Calculated properties

| Formula | Symmetry | Theory | Result |
|---|---|---|---|
| YRhAl2 | Cmcm | DFT-r2SCAN | volume 18.8 Å³ per atom |
| C22H32NiO4P2S4 | P-1 | r2SCAN+rVV10 | field gradient Vzz (Ni) -19.5 ×10²¹ V/m²; field gradient's asymmetry (Ni) 0.04; quadrupole coupling size (Ni) 76.5 MHz; highest NQR line (Ni) 38.2 MHz; field gradient Vzz (P) -4.33 ×10²¹ V/m²; field gradient's asymmetry (P) 0.98 |
| Sc2FeGa3 | P-1 | DFT-r2SCAN | field gradient Vzz (Fe) 5.45 ×10²¹ V/m²; field gradient's asymmetry (Fe) 0.06 |
| ferroelectric colemanite (CaB3O4(OH)3·H2O) | - | DFT-HSE06 | calculated least direct gap 7.60 eV; calculated band gap with spin-orbit coupling 7.57 eV |